{"formula": "ordered Ge0.5Si0.5O2", "sg": "I-4", "xc": "G0W0 with spin-orbit coupling", "computed bandgap [eV]": 8.64}
{"formula": "barium calcium tin oxide (Ba3CaSn2O9)", "sg": "P-3m1", "xc": "DFT-HSE06", "computed bandgap [eV]": 0.00}
{"formula": "zinc nitride (ZnN6)", "sg": "P2_1/c", "case": "+2% biaxial strain in the (001) plane, other dimensions held", "xc": "HSE06+D3(BJ)", "computed bandgap [eV]": 4.97}
{"formula": "Cu2SrSnSe4", "sg": "I-42m", "case": "at 6 GPa", "xc": "DFT-HSE06", "computed bandgap [eV]": 0.64}